r²SCAN+rVV10 with HSE06 band edges predicts that P replacing S in rhombohedral CsS2Tm (space group R-3m) (under the most favorable growth conditions for the defect) has a defect formation enthalpy with the Fermi energy at midgap of 1.49 eV. r²SCAN with HSE06 band edges predicts that the Mg vacancy in orthorhombic Mg5SSe4 (space group Immm) (Wyckoff position 2a at (0, 0, 0), chemical potentials most favourable to the defect) (remark: further charges may be stable) has a defect formation enthalpy with the Fermi energy at midgap of 0.15 eV. r²SCAN with HSE06 band edges predicts that the O vacancy in rhombohedral Al3NO3 (space group R-3m) (under the most favorable growth conditions for the defect) has a defect formation enthalpy with the Fermi energy at midgap of 1.67 eV. r²SCAN with HSE06 band edges gives H at an interstitial site in chalcopyrite BeP2Sn (under the most favorable growth conditions for the defect) a defect formation enthalpy with the Fermi energy at midgap of 1.75 eV. r²SCAN with HSE06 band edges predicts that N on Te's site in LaCuTeS (space group P21/c) (in the growth that favours it most) has a defect formation enthalpy with the Fermi energy at midgap of 3.15 eV. r²SCAN with HSE06 band edges gives F replacing O in Sr-hardystonite (strontium zinc silicate) (4e (0.36, 0.86, 0.74), under optimal growth conditions for forming this defect) a defect formation enthalpy with the Fermi energy at midgap of 0.56 eV. r²SCAN with HSE06 band edges predicts that the Cu vacancy in tetragonal AgCdCuS4Si (space group I-4) (under the most favorable growth conditions for the defect) has a defect formation enthalpy with the Fermi energy at midgap of 0.11 eV. r²SCAN with HSE06 band edges predicts that Al replacing Zn in rhombohedral OPYZn (space group R-3m) (under the most favorable growth conditions for the defect) has a defect formation enthalpy with the Fermi energy at midgap of 1.51 eV. r²SCAN with HSE06 band edges predicts that Al replacing Si in chalcopyrite BeP2Si (under the most favorable growth conditions for the defect) has a defect formation enthalpy with the Fermi energy at midgap of 0.39 eV. r²SCAN with HSE06 band edges predicts that the Li vacancy in rhombohedral AlH6K2Li (space group R-3m) (μ_i fixed by the host's decomposition phases) (remark: further charges may be stable) has a defect formation enthalpy with the Fermi energy at midgap of 1.35 eV. r²SCAN with HSE06 band edges predicts that antisite Ga on the In sublattice in CuAu-ordered GaInP2 (space group P-4m2) (under the most favorable growth conditions for the defect) has a defect formation enthalpy with the Fermi energy at midgap of -0.01 eV. r²SCAN+rVV10 with HSE06 band edges gives the K vacancy in rhombohedral At5Br3K8 (space group R-3m) (Wyckoff position 18h (0.16, 0.84, 0.59), at the chemical potential limit most favourable to the defect) a defect formation enthalpy with the Fermi energy at midgap of 0.04 eV.